First-principles data

| Compound | Space group | Functional | Colour CIELAB (L*) | Colour CIELAB (a*) | Colour CIELAB (b*) | Colour CIELAB (C*) |
|---|---|---|---|---|---|---|
| Ge4Ni15Ti | P4/mmm | r2SCAN | 84 | 1 | 6 | 6 |
| Ni8PdS8 | Fm-3m | r2SCAN | 80 | -8 | -3 | 8 |
| Bi2MgSr | P4/nmm | r2SCAN+rVV10 | 63 | -1 | -15 | 15 |
| Mg2Pd3Sn3 | P63/mcm | r2SCAN | 85 | -2 | 2 | 3 |
| InNb2Zn | I4/mmm | r2SCAN | 75 | 2 | -1 | 2 |
| CuNNi4 | C2/c | r2SCAN | 79 | 0.00 | 5 | 5 |
| InRh5Ti4 | P4/mmm | r2SCAN | 74 | 1 | -3 | 3 |
| YbCo2 | Fd-3m | r2SCAN | 84 | 0.00 | 7 | 7 |
| Ir3Zn5 | I4/mmm | r2SCAN | 80 | 0.00 | 7 | 7 |
| Ir2CuAl8 | Immm | r2SCAN | 79 | 3 | -3 | 4 |
| Al4Ga4Mg5 | I4/m | r2SCAN | 89 | -2 | -2 | 3 |
| AuNbSe2 | P6_3/mmc | r2SCAN | 64 | 6 | -4 | 7 |
| BaSrAu10 | Pmmm | r2SCAN | 80 | 5 | 12 | 13 |
| Au3BiMg4 | R-3m | r2SCAN | 89 | 1 | 3 | 3 |
| CaPt2ScZn | I-4m2 | r2SCAN | 70 | -2 | -1 | 2 |
| NbIr5 | Cmmm | r2SCAN | 85 | 0.00 | 1 | 1 |